Formula & Symmetry & Case & Functional & Remark & Result \\
\hline
orthorhombic Co$_6$GaTi$_2$Sc$_3$ & Immm & - & PET-OMat-S (machine-learned potential) & - & atomic volume 13.9 Å³/atom \\
triclinic C$_{17}$H$_{16}$ClN$_3$O$_2$ & P$\bar{1}$ & - & r2SCAN+rVV10 & - & atomic volume 9.5 Å³/atom \\
trigonal PtCs$_2$C$_2$ & P$\bar{3}$m1 & at 300 K & r2SCAN & - & 100 × F$_{cubic}$/F$_{harmonic}$ at classical thermal displacements 19; four-phonon scattering as a percentage of all scattering of heat-carrying phonons 20; wave-like tunneling share of κ$_L$ in percent 3 \\
monoclinic AlAuTe & C2/m & at 300 K & r2SCAN+rVV10 & metallic, and in good metals electrons carry most of the heat; the lattice part leaves out scattering by electrons, so may be too high & lattice thermal conductivity κ$_L$ of an individual 100 nm crystallite along the a axis 3.3 W/m-K; phonon thermal conductivity in the b direction inside one 100 nm grain 4.5 W/m-K; lattice contribution to the thermal conductivity along c within one grain of size 100 nm 1.6 W/m-K \\